DFT results

Task: estimate the PET-OMat, harmonic, at constant volume, on a structure that the potential relaxed and DFT didn't result for Gd2RuO5 (space group C2/m).
Answer: MLIP harmonic C_V(298 K) 163.2 J/(mol K)

Task: estimate the a learned potential, harmonic, at constant volume, without any electrons' part, on a structure that the potential relaxed and DFT didn't result for InBe₂Zr₂ (space group P4/mbm).
Answer: MLIP harmonic C_V(298 K) 105.5 J/(mol K)

Task: estimate the PET-MAD, harmonic, at constant volume, on a structure that the potential relaxed and DFT didn't result for Zn2ZrTiTe6 (space group Pm).
Answer: MLIP harmonic C_V(298 K) 241 J/(mol K)

Q: What does a learned potential, harmonic, at constant volume, without any electrons' part, on a structure that the potential relaxed and DFT didn't give for ZnAgLaAs₂ (space group P3m1)?
A: The MLIP harmonic C_V(298 K) is 120.0 J/(mol K).

Task: estimate the PET-MAD, harmonic, at constant volume, on a structure that the potential relaxed and DFT didn't result for Ta3Ir3Bi2 (space group Cm).
Answer: MLIP harmonic C_V(298 K) 194.4 J/(mol K)

Q: What does PET-MAD, harmonic, at constant volume, on a structure that the potential relaxed and DFT didn't give for ZrOSe (space group R-3m)?
A: The MLIP harmonic C_V(298 K) is 64.8 J/(mol K).

Q: What does PET-MAD, harmonic, at constant volume, on a structure that the potential relaxed and DFT didn't give for ScMg₃N₃ (space group P6₃/mmc)?
A: The MLIP harmonic C_V(298 K) is 130.9 J/(mol K).

Q: What does PET-OMat, harmonic, at constant volume, on a structure that the potential relaxed and DFT didn't give for WMoO5 (space group P-1)?
A: The MLIP harmonic C_V(298 K) is 131.6 J/(mol K).

Task: estimate the a learned potential, harmonic, at constant volume, without any electrons' part, on a structure that the potential relaxed and DFT didn't result for copper niobate (CuNb2O6) (space group P2₁/c) (element: Cu).
Answer: MLIP harmonic C_V(298 K) 169.2 J/(mol K)

Q: What does a learned potential, harmonic, at constant volume, on a structure that the potential relaxed and DFT didn't give for Zr3SeS5 (space group Pnma)?
A: The MLIP harmonic C_V(298 K) is 204.3 J/(mol K).

Q: What does a learned potential, harmonic, at constant volume, without any electrons' part, on a structure that the potential relaxed and DFT didn't give for Ta11NiSi4 (space group P-1)?
A: The MLIP harmonic C_V(298 K) is 363 J/(mol K).

Q: What does a learned potential, harmonic, at constant volume, without any electrons' part, on a structure that the potential relaxed and DFT didn't give for Rb4Pd (space group P-3m1)?
A: The MLIP harmonic C_V(298 K) is 124.0 J/(mol K).

Task: estimate the a learned potential, harmonic, at constant volume, without any electrons' part, on a structure that the potential relaxed and DFT didn't result for MgTb₂GeO₆ (space group P2₁/c) (element: Ge).
Answer: MLIP harmonic C_V(298 K) 189 J/(mol K)

Task: estimate the PET-MAD, harmonic, at constant volume, on a structure that the potential relaxed and DFT didn't result for Cu₃RuSi₃ (space group R3).
Answer: MLIP harmonic C_V(298 K) 156.8 J/(mol K)

Task: estimate the a learned potential, harmonic, at constant volume, on a structure that the potential relaxed and DFT didn't result for Sc₂GeS₅ (space group Imm2).
Answer: MLIP harmonic C_V(298 K) 176.0 J/(mol K)

Task: estimate the a learned potential, harmonic, at constant volume, without any electrons' part, on a structure that the potential relaxed and DFT didn't result for Ta2WCN2 (space group Amm2).
Answer: MLIP harmonic C_V(298 K) 104.4 J/(mol K)

Task: estimate the PET-MAD, harmonic, at constant volume, on a structure that the potential relaxed and DFT didn't result for CuYBaO₃ (space group Pbcm).
Answer: MLIP harmonic C_V(298 K) 126.6 J/(mol K)

Q: What does a learned potential, harmonic, at constant volume, on a structure that the potential relaxed and DFT didn't give for cubic Laves phase Co₂Sc?
A: The MLIP harmonic C_V(298 K) is 69.3 J/(mol K).

Task: estimate the PET-MAD, harmonic, at constant volume, on a structure that the potential relaxed and DFT didn't result for Au₃Ir₂ (space group Pmmn).
Answer: MLIP harmonic C_V(298 K) 122.0 J/(mol K)

Q: What does PET-MAD, harmonic, at constant volume, on a structure that the potential relaxed and DFT didn't give for ZnLu₂O₄ (space group Pnma)?
A: The MLIP harmonic C_V(298 K) is 142.8 J/(mol K).

Q: What does a learned potential, harmonic, at constant volume, without any electrons' part, on a structure that the potential relaxed and DFT didn't give for CdBaF₄ (space group Cmc2₁)?
A: The MLIP harmonic C_V(298 K) is 135.6 J/(mol K).

Task: estimate the PET-MAD, harmonic, at constant volume, on a structure that the potential relaxed and DFT didn't result for NbCuO₄ (space group P2₁/m).
Answer: MLIP harmonic C_V(298 K) 109.8 J/(mol K)

Q: What does a learned potential, harmonic, at constant volume, without any electrons' part, on a structure that the potential relaxed and DFT didn't give for GaLa₃O (space group Pm3̄m)?
A: The MLIP harmonic C_V(298 K) is 117.0 J/(mol K).

Q: What does a learned potential, harmonic, at constant volume, without any electrons' part, on a structure that the potential relaxed and DFT didn't give for Nb₇RhS₁₆ (space group Pmma)?
A: The MLIP harmonic C_V(298 K) is 521 J/(mol K).

Task: estimate the a learned potential, harmonic, at constant volume, on a structure that the potential relaxed and DFT didn't result for In₃BeCdAg₃Te₈ (space group P4̄).
Answer: MLIP harmonic C_V(298 K) 382 J/(mol K)

Q: What does PET-MAD, harmonic, at constant volume, on a structure that the potential relaxed and DFT didn't give for ScLa₃Ge₃ (space group R3c)?
A: The MLIP harmonic C_V(298 K) is 169.4 J/(mol K).

Task: estimate the PET-MAD, harmonic, at constant volume, on a structure that the potential relaxed and DFT didn't result for HfZn₃PN₅ (space group Cm).
Answer: MLIP harmonic C_V(298 K) 177 J/(mol K)

Q: What does PET-OMat, harmonic, at constant volume, on a structure that the potential relaxed and DFT didn't give for GaCoBiO₆ (space group P321)?
A: The MLIP harmonic C_V(298 K) is 172.8 J/(mol K).

Task: estimate the PET-OMat, harmonic, at constant volume, on a structure that the potential relaxed and DFT didn't result for CoHf₂SrP₄ (space group R3m).
Answer: MLIP harmonic C_V(298 K) 180.0 J/(mol K)

Task: estimate the PET-MAD, harmonic, at constant volume, on a structure that the potential relaxed and DFT didn't result for HfAl3Si (space group Pmmn).
Answer: MLIP harmonic C_V(298 K) 111.0 J/(mol K)

Task: estimate the PET-MAD, harmonic, at constant volume, on a structure that the potential relaxed and DFT didn't result for TiIn₂CaO₆ (space group Pc).
Answer: MLIP harmonic C_V(298 K) 195 J/(mol K)

Q: What does a learned potential, harmonic, at constant volume, without any electrons' part, on a structure that the potential relaxed and DFT didn't give for Ti₄MgN₅ (space group Immm)?
A: The MLIP harmonic C_V(298 K) is 178 J/(mol K).